{"formula": "Zr₂Nb₂Ru", "sg": "#139", "xc": "DFT (r2SCAN)", "mean Bader charge (Zr) [e]": 1.19, "mean Bader charge (Nb) [e]": -0.33, "mean Bader charge (Ru) [e]": -1.71}
{"formula": "La₂Ni₃AgSb₄", "sg": "#115", "xc": "DFT (r2SCAN)", "mean Bader charge (La) [e]": 1.55, "mean Bader charge (Ni) [e]": -0.38, "mean Bader charge (Ag) [e]": -0.32, "mean Bader charge (Sb) [e]": -0.41}
{"formula": "Mg₇Au₂In", "sg": "#139", "xc": "DFT (r2SCAN)", "mean Bader charge (Mg) [e]": 1.44, "mean Bader charge (Au) [e]": -3.49, "mean Bader charge (In) [e]": -3.09}
{"formula": "VRuRhGa", "sg": "#216", "xc": "DFT (r2SCAN)", "mean Bader charge (V) [e]": 1.21, "mean Bader charge (Ru) [e]": -0.76, "mean Bader charge (Rh) [e]": -0.89, "mean Bader charge (Ga) [e]": 0.44}
{"formula": "La₃Ga₃Al₂", "sg": "#63", "xc": "DFT (r2SCAN)", "mean Bader charge (La) [e]": 1.23, "mean Bader charge (Ga) [e]": -1.54, "mean Bader charge (Al) [e]": 0.46}
{"formula": "YMg₂As₂", "sg": "#164", "xc": "DFT (r2SCAN)", "mean Bader charge (Y) [e]": 1.67, "mean Bader charge (Mg) [e]": 1.59, "mean Bader charge (As) [e]": -2.43}
{"formula": "PdGe₂", "sg": "#225", "xc": "DFT (r2SCAN)", "mean Bader charge (Pd) [e]": -0.60, "mean Bader charge (Ge) [e]": 0.30}
{"formula": "K₄AgCd₃F₁₂", "sg": "#229", "xc": "DFT (r2SCAN)", "mean Bader charge (K) [e]": 0.92, "mean Bader charge (Ag) [e]": 1.26, "mean Bader charge (Cd) [e]": 1.50, "mean Bader charge (F) [e]": -0.78}